DFT results

Calculations on Ti2O (dititanium oxide) (Pnnm, No. 58) with r2SCAN yield a cell volume of 72.60 Å³ and a number of atoms in the cell of 6.
With r2SCAN, we obtain for YThCo10 (Cmmm) a cell volume of 338.2 Å³ and a number of formula units Z of 2.
With rigid-ion Morse (force field), we obtain for Ba2SrTi3O9 (P-3m1, No. 164) a cell volume of 188.7 Å³ and a number of formula units Z of 1.
With r2SCAN, we obtain for Mn2FePtNi4 (Cmmm, No. 65) a cell volume of 195.6 Å³, a number of atoms in the cell of 16 and a volume per atom of 12.22 Å³.
With MACE-MPA-0 (machine-learned potential), we obtain for HfTaIn4 (P4/mmm, No. 123) a cell volume (6 atoms) of 134.7 Å³ and a volume per atom of 22.45 Å³.
Calculations on LiMg2In2 (Immm, No. 71) with r2SCAN yield a cell volume of 215.7 Å³, a number of formula units Z of 2 and a volume per atom of 21.57 Å³.
With WC, we obtain for MgCdSeS (P1, No. 1) a cell volume (8 atoms) of 200.4 Å³.
With r2SCAN, we obtain for Sc2Mn3Ir (C2/m, No. 12) a cell volume (12 atoms) of 195.5 Å³.